DFT results

Ca2Hf7O16 (R-3), temperature: 300, mass of: Ca, mass: 87.6 by Boltzmann equation in the hybrid HSE06, with Ca's mass set to 87.6 → orientationally averaged κ_ph at T = 300 K from the BTE with HSE06 force constants and an artificial mass for one element 4.28 W/m-K, κ_L along the highest-κ_L direction with one element's mass modified (BTE, HSE06, 300 K) 4.37 W/m-K, smallest eigenvalue of κ_lat (HSE06, phonon BTE, T = 300 K, one element's mass altered) 4.10 W/m-K, lattice thermal conductivity anisotropy ratio κ_max/κ_min at 300 K (BTE, HSE06, one element's mass changed) 1.07, average isotopically pure lattice thermal conductivity at 300 K (BTE, HSE06, atomic mass of one element changed) 4.29 W/m-K, average phonon linewidth-to-frequency ratio at 300 K from the HSE06 Boltzmann transport equation with the mass of one element altered 2.98 %
Mg4HgS5 (R3m), temperature: 300, grain: 20, mass of: S, mass: 79.0 by Boltzmann equation in the hybrid HSE06, with S's mass set to 79 → orientationally averaged κ_ph at T = 300 K from the BTE with HSE06 force constants and an artificial mass for one element 6.03 W/m-K, κ_L along the highest-κ_L direction with one element's mass modified (BTE, HSE06, 300 K) 8.16 W/m-K, smallest eigenvalue of κ_lat (HSE06, phonon BTE, T = 300 K, one element's mass altered) 1.78 W/m-K, lattice thermal conductivity anisotropy ratio κ_max/κ_min at 300 K (BTE, HSE06, one element's mass changed) 4.58, average isotopically pure lattice thermal conductivity at 300 K (BTE, HSE06, atomic mass of one element changed) 6.18 W/m-K, average phonon linewidth-to-frequency ratio at 300 K from the HSE06 Boltzmann transport equation with the mass of one element altered 1.84 %